Computed values

- Hf2TiS6 (P-31m): rev-vdW-DF2 cell volume (9 atoms) 188.3 Å³
- cubic Ba4 Ir3 Si20 (No. 223): r²SCAN cell volume 1116 Å³, number of atoms in the cell 54, volume per atom 20.67 Å³
- WZr2S3Se3 (P3m1): GFN1-xTB (tight binding) (remark: doubtful: it relaxed to a cell whose proportions differ from the given one's by over 8%) cell volume 190.7 Å³, number of atoms in the cell 9
- trigonal Co3 Fe1 Pd2 (No. 164): r²SCAN cell volume 75.94 Å³, number of formula units Z 1, volume per atom 12.66 Å³
- rhombohedral zinc hexafluorostannate (No. 148): HSE cell volume (hexagonal axes) 349.3 Å³, number of formula units Z 3, volume per atom 14.56 Å³
- Sm2CuAl (P4/mmm): GGA-PBEsol cell volume (Z = 1) 92.34 Å³
- triclinic F4 O2 Si1 Sn1 (No. 2): r2SCAN+rVV10 cell volume (16 atoms) 172.2 Å³
- orthorhombic Br5 K1 Na4 (No. 71): PET-OMat-S (machine-learned potential) cell volume 593.2 Å³, number of formula units Z 2